First-principles data

When orthorhombic CuNiC4N4 in Cmcm, orthorhombic is calculated with r2SCAN+rVV10 and HSE06, the highest polar LO phonon frequency is 2264 cm⁻¹.
We ran DFT-r2SCAN on rhombohedral Sr6HoScB6O18 in R-3, rhombohedral and found that its highest polar LO phonon frequency is 1355 cm⁻¹.
When orthorhombic cesium dysprosium zinc selenide (CsDyZnSe3) in Cmcm, orthorhombic is calculated with r2SCAN and r2SCAN+rVV10, the highest polar LO phonon frequency is 245 cm⁻¹.
We ran DFT-r2SCAN on hexagonal CuY3GeS7 in P6_3, hexagonal and found that its highest polar LO phonon frequency is 436 cm⁻¹.
When rhombohedral CoBO3 in R-3c, rhombohedral is calculated with r2SCAN+U, the highest polar LO phonon frequency is 1358 cm⁻¹.
When tetragonal cesium iron bromide (Cs3FeBr5) in I4/mcm, tetragonal is calculated with r2SCAN+U+rVV10 and HSE06, the highest polar LO phonon frequency is 259 cm⁻¹.
We ran r2SCAN and r2SCAN+rVV10 on orthorhombic barium copper scandium telluride (BaCuScTe3) in Cmcm, orthorhombic and found that its highest polar LO phonon frequency is 229 cm⁻¹.
We ran r2SCAN and HSE06 on rhombohedral lithium strontium manganese nitride (Li3SrMnN3) in R-3, rhombohedral and found that its highest polar LO phonon frequency is 835 cm⁻¹.
We ran r2SCAN+rVV10 and HSE06 on orthorhombic cesium copper uranium selenide (CsCuUSe3) in Cmcm, orthorhombic and found that its highest polar LO phonon frequency is 228 cm⁻¹.
We ran DFT-r2SCAN on monoclinic Bi2Ge2O7 in C2/m, monoclinic and found that its highest polar LO phonon frequency is 946 cm⁻¹.
When orthorhombic GaLa3OS5 in Pnma, orthorhombic is calculated with DFT-r2SCAN, the highest polar LO phonon frequency is 448 cm⁻¹.
We ran DFT-r2SCAN on monoclinic Zn2Ba2ClF7 in P2_1/m, monoclinic and found that its highest polar LO phonon frequency is 503 cm⁻¹.
When BaCO3 in Pmmn is calculated with DFT-r2SCAN, the highest polar LO phonon frequency is 1536 cm⁻¹.
We ran DFT-r2SCAN on M'-TaYO4 and found that its highest polar LO phonon frequency is 832 cm⁻¹.
When Sr3TaAs3O in Pnma is calculated with r2SCAN and r2SCAN+rVV10, the highest polar LO phonon frequency is 694 cm⁻¹.
When monoclinic HfSrGeO5 in C2/c, monoclinic is calculated with DFT-r2SCAN, the highest polar LO phonon frequency is 821 cm⁻¹.
We ran r2SCAN+U and HSE06 on β-CoSO4 and found that its highest polar LO phonon frequency is 1246 cm⁻¹.
We ran DFT-r2SCAN on orthorhombic rubidium thallium fluoride (RbTlF4) in Pbcm, orthorhombic (remark: has imaginary modes) and found that its highest polar LO phonon frequency is 533 cm⁻¹.
We ran DFT-r2SCAN on orthorhombic Y3O4Br in Cmcm, orthorhombic and found that its highest polar LO phonon frequency is 628 cm⁻¹.
When tetragonal Ba3GeO5 in P4/ncc, tetragonal is calculated with DFT-r2SCAN, the highest polar LO phonon frequency is 769 cm⁻¹.
We ran r2SCAN and r2SCAN+rVV10 on tetragonal AlPSe4 in P-42c, tetragonal and found that its highest polar LO phonon frequency is 480 cm⁻¹.
We ran DFT-r2SCAN on orthorhombic calcium magnesium tungsten nitride (Ca2MgWN4) in Pmn2_1, orthorhombic and found that its highest polar LO phonon frequency is 926 cm⁻¹.
We ran r2SCAN+U and HSE06 on scheelite-type UGeO4 and found that its highest polar LO phonon frequency is 806 cm⁻¹.
We ran DFT-r2SCAN on monoclinic Ba4O3F2 in C2/m, monoclinic and found that its highest polar LO phonon frequency is 411 cm⁻¹.